First-principles data

crystal & symmetry & system & method & remark & energy relative to the P-62m order with 50% unlike pairs [meV/atom] \\
\hline
Hf-Sn-Bi compound Hf6SnBi2 & P-62m, no. 189 & 42% unlike-species pairs, P-62m ordering & rMS-RPBEl & doubtful: it includes the strain energy of another functional's geometry & 28.51 \\